Task: estimate the r²SCAN+U+rVV10 result for SrCaFe2O4 (I4/mmm, No. 139).
Answer: cell volume 208.3 Å³ and number of formula units Z 2

Task: estimate the DFT-LDA result for CdHg2Te3 (P3m1).
Answer: cell volume 204.6 Å³, number of atoms in the cell 6 and volume per atom 34.10 Å³

Task: estimate the PET-OMat-S (machine-learned potential) result for V4GaSiC2 (P-6m2).
Answer: cell volume 93.34 Å³, number of atoms in the cell 8 and volume per atom 11.67 Å³

Q: What does PET-OMat-S (machine-learned potential) give for ScV3Ru4 (P4/mmm)?
A: The cell volume is 113.9 Å³ and the number of formula units Z is 1.

Task: estimate the DFT (PBEsol) result for In3Na5O4 (I4/mmm, No. 139).
Answer: cell volume (24 atoms) 404.7 Å³ and volume per atom 16.86 Å³

Q: What does rVV10 give for La3LuSe6 (Pnnm)?
A: The cell volume (Z = 4) is 1122 Å³.

Task: estimate the HSE06 hybrid DFT result for LaLi5F8 (I-4m2).
Answer: cell volume 311.6 Å³ and number of formula units Z 2

Task: estimate the HISS result for Cd6HgSe3Te4 (R3m, No. 160).
Answer: cell volume (hexagonal axes) 1344 Å³ and number of atoms in the cell 42